Crystal & Space group & Method & Result \\
\hline
MgGeZnO$_3$ & P3m1, No. 156 & DFT-PBE & unit cell volume 166.1 Å³; number of atoms in the cell 12; volume per atom 13.84 Å³ \\
Co3Pd & P63/mmc & MACE-MPA-0 (machine-learned potential) & unit cell volume (8 atoms) 97.56 Å³ \\
BiPd$_2$Tm$_5$ & I4/mcm, No. 140 & DFT-r2SCAN & unit cell volume (32 atoms) 794.2 Å³ \\
Sc2AlInN4 & Cm & r2SCAN+D3(BJ)-ATM & unit cell volume 173.8 Å³; number of atoms in the cell 16 \\
CdCa$_2$P$_2$ & Cmc2$_1$, No. 36 & r2SCAN+rVV10 & unit cell volume (Z = 4) 468.4 Å³; volume per atom 23.42 Å³ \\
H$_2$Zn$_2$O$_3$ & P$\bar{3}$m1, No. 164 & DFT (LDA) & unit cell volume (Z = 1) 56.22 Å³ \\
Mg5ZnO6 & P-6m2 & CHGNet 0.3.0 (machine-learned potential) & unit cell volume (Z = 1) 137.8 Å³; volume per atom 11.48 Å³ \\
rock-salt PbTe & Fm-3m & MS2 & unit cell volume 268.8 Å³; number of formula units Z 4 \\
NiTi$_2$Si$_2$ & P4/mbm, No. 127 & DFT-r2SCAN & unit cell volume 137.3 Å³; number of atoms in the cell 10 \\
ordered Sn$_{0.5}$Ge$_{0.5}$O$_2$ & P2$_1$/c, No. 14 & rigid-ion Morse (force field) & unit cell volume 119.9 Å³; number of atoms in the cell 12 \\
ordered Ba$_{0.5}$Sr$_{0.5}$HfO$_3$ & P4/mmm, No. 123 & DFT-PBE & unit cell volume 146.6 Å³; number of atoms in the cell 10 \\
MoTcCl7 & C2/m & r2SCAN+U & unit cell volume (Z = 4) 947.5 Å³ \\
PtNaAsS$_2$ & P2$_1$, No. 4 & rev-vdW-DF2 & unit cell volume (Z = 2) 219.2 Å³ \\
BiAlCl$_6$ & P312, No. 149 & SevenNet-0+D3(BJ) (machine-learned potential) & unit cell volume 221.2 Å³; number of atoms in the cell 8; volume per atom 27.65 Å³ \\
InSe$_3$ & P1, No. 1 & r2SCAN+rVV10 & unit cell volume (8 atoms) 225.8 Å³ \\
Sn$_2$TiO$_6$ & P$\bar{3}$1m, No. 162 & rigid-ion Morse (force field) & unit cell volume (9 atoms) 101.8 Å³ \\